Na$_3$HgF$_7$ (space group Cm) by r²SCAN shifted to the HSE06 gap → RI (long-wavelength limit) 2.19, high-frequency dielectric constant 4.79, optical constant n at 589 nm 2.00, Δn (long-wavelength limit) 0.660, birefringence at 589 nm 0.435, direct absorption onset at α = 1 μm⁻¹ 1.16 eV
NaTaVO5 (space group C2/c) by r²SCAN+U → magnitude of the V spin magnetic moment with spin-orbit coupling 0.72 μB
Mg$_{14}$NiMnO$_{16}$ (space group Pmmm) by r²SCAN+U → Ni-site V$_{zz}$ -3.22 ×10²¹ V/m², asymmetry parameter of the electric field gradient at Ni 0.12, absolute value of the nuclear quadrupole coupling constant of nickel 12.6 MHz, frequency of the uppermost Ni NQR line 6.32 MHz, Mn-site V$_{zz}$ -2.06 ×10²¹ V/m², asymmetry parameter of the electric field gradient at Mn 0.47
C16H10CoN12 (space group C2/m) by r²SCAN+rVV10 → C46 1.1 GPa
CoAsP (space group P2$_1$) by r2SCAN → number of 3d electrons per cobalt atom in filled states 7.9, occupied Co 3d band centre relative to the VBM -2.17 eV, number of 4s electrons per arsenic atom in filled states 1.7, occupied As 4s band centre relative to the VBM -11.13 eV, number of 4p electrons per arsenic atom in filled states 3.4, occupied As 4p band centre relative to the VBM -3.83 eV
Mg$_2$Si$_2$As$_3$P (space group C2) by r2SCAN → maximum thickness-shear electromechanical coupling coefficient k² 0.8 %, maximum effective transverse piezoelectric coefficient e$_{31}$,f 0.21 C/m², maximum harvesting FOM (e$_{31}$,f)²/(ε_0ε_r) 0.5 GPa
C14H12B2F8N2O2 (space group P21/c) by r²SCAN+rVV10 → volume per atom 9.5 Å3/atom
Ba$_4$TeSe$_2$S (space group Imma) by r²SCAN and r²SCAN+rVV10 → max. polar LO freq. 197 cm-1
SnV$_4$O$_{12}$ (space group C2) by r2SCAN → maximum thickness-shear electromechanical coupling coefficient k² 4.9 %, maximum effective transverse piezoelectric coefficient e$_{31}$,f 0.46 C/m², maximum harvesting FOM (e$_{31}$,f)²/(ε_0ε_r) 3.1 GPa
neodymium chromite (space group Pnma) by r²SCAN+U → average volume of neodymium atoms by Bader partitioning 15.6 Å^3, average volume of chromium atoms by Bader partitioning 7.4 Å^3, average volume of oxygen atoms by Bader partitioning 11.6 Å^3
Hg$_4$CdTeSe$_4$ (space group I$\bar{4}$m2), electron transport by r²SCAN + spin-orbit coupling (remark: The undoped crystal's own electrons and holes change the coefficient by 10 μV/K or more up to 10¹⁸ per cm³ at 300 K, up to 10¹⁹ at 600 K and up to 10¹⁹ at 900 K, and the second set's often at heavier doping and lower temperature too. Those values hang on the gap, and on giving electrons and holes the same relaxation time. r2SCAN can close a real gap) → peak thermoelectric power factor per relaxation time at 300 K 1.2 ×10¹⁰ W/(m K² s), peak thermoelectric power factor per relaxation time at 600 K 2.9 ×10¹⁰ W/(m K² s), peak thermoelectric power factor per relaxation time at 900 K 5.0 ×10¹⁰ W/(m K² s)
RhTeS$_2$ (space group R$\bar{3}$m) by r2SCAN → absolute value of the nuclear quadrupole coupling constant of sulfur 5.86 MHz, frequency of the uppermost S NQR line 2.93 MHz
MgZn$_4$Se$_2$Te$_3$ (space group R3m), ε_[1$\bar{1}$00] = +1%, uniaxial by SevenNet-l3i5 (machine-learned potential) (remark: without LO-TO splitting) → top zone-centre optical mode 262 cm-1
Hf$_2$MnRu (space group P4/mmm) by r2SCAN → abs. cross section per particle volume (small sphere in water, 400–700 nm) 14 μm²/μm³, abs. cross section per particle volume (small sphere in water, 700–1350 nm) 4.3 μm²/μm³
Mn$_2$FeGe (space group P4/mmm) by r2SCAN → magnetisation μ₀M with spins free to rotate 1.06 T, energy of the FM state above the lowest magnetic order (collinear or noncollinear) 68 meV per magnetic atom
LiS$_2$ (space group P2$_1$/c) by r2SCAN → hole mass along an axis tilted 4° from [10$\bar{1}$] 1.0 m0, effective mass of holes in the b direction 1.2 m0, hole mass along an axis tilted 19° from [101] 4.2 m0